Compound & Space group & Functional & Result \\
\hline
zinc-blende gallium arsenide & F$\bar{4}$3m & Tersoff (force field) & unit cell volume 180.6 Å³; number of atoms in the cell 8 \\
Sc2Pd2Al & C2/c & r2SCAN & unit cell volume 364.0 Å³; number of formula units Z 4 \\
CoW$_{23}$N$_{48}$ & C2 & r2SCAN & unit cell volume (Z = 2) 2945 Å³ \\
NaAlSe$_2$ & P$\bar{3}$m1 & r2SCAN & unit cell volume 84.10 Å³; number of formula units Z 1; volume per atom 21.03 Å³ \\
copper gallium diselenide (CuGaSe$_2$) & P3m1 & PBE & unit cell volume 92.19 Å³; number of atoms in the cell 4; volume per atom 23.05 Å³ \\
La$_2$Si$_3$ & Imm2 & HISS+SOC & unit cell volume 248.6 Å³; number of formula units Z 2 \\
RbNaTl$_2$Si$_2$ & P4mm & PET-OMat-S (machine-learned potential) & unit cell volume 187.0 Å³; number of formula units Z 1 \\
TbMg$_2$ & P6$_3$/mmc & PBE & unit cell volume (Z = 4) 313.2 Å³ \\
ZnInPS & R3m & HSE06+D3 & unit cell volume (hexagonal axes, Z = 3) 266.8 Å³; volume per atom 22.23 Å³ \\
NbMo$_5$PtAl & Pmm2 & optB88-vdW & unit cell volume (Z = 1) 127.4 Å³ \\
MnPO$_3$ & C2/m & rev-vdW-DF2 & unit cell volume (Z = 4) 236.0 Å³ \\
SrTl & Pm$\bar{3}$m & r2SCAN & unit cell volume (2 atoms) 67.36 Å³; volume per atom 33.68 Å³ \\
Ba$_4$Hf$_3$O$_{10}$ & I4/mmm & PET-OMAD-S (machine-learned potential) & unit cell volume 516.2 Å³; number of atoms in the cell 34 \\
Ti$_2$Rh$_4$Ni$_2$B & I4/mmm & HSE06 & unit cell volume (18 atoms) 224.3 Å³ \\
SnSi3O8 & R3m & LDA & unit cell volume (hexagonal axes) 692.7 Å³; number of formula units Z 3 \\
BaGaGe & P$\bar{6}$m2 & HISS+SOC & unit cell volume 82.57 Å³; number of formula units Z 1 \\
PbZn(BO$_3$)$_2$ & R$\bar{3}$ & r2SCAN+rVV10 & unit cell volume (hexagonal axes) 302.7 Å³; number of atoms in the cell 30 \\
NiTiO3 & R3c & r2SCAN & unit cell volume (hexagonal axes, 30 atoms) 299.7 Å³ \\
Sr$_4$CdHgAs$_4$ & Cm & PBEsol & unit cell volume (20 atoms) 558.4 Å³; volume per atom 27.92 Å³ \\
Ag$_2$TeI$_4$ & I4/m & GFN1-xTB (tight binding) & unit cell volume (14 atoms) 493.8 Å³ \\
Mg$_3$BeB$_{16}$ & Pm & r2SCAN+rVV10 & unit cell volume (Z = 1) 178.2 Å³ \\
Mg$_6$CdHgZn$_4$O$_{12}$ & P1 & PBEsol & unit cell volume 302.4 Å³; number of formula units Z 1 \\
W$_4$S$_5$Se$_3$ & Pm & rVV10 & unit cell volume 241.6 Å³; number of formula units Z 1 \\
CuInSiTe$_4$ & I$\bar{4}$ & AM05 & unit cell volume (14 atoms) 440.3 Å³ \\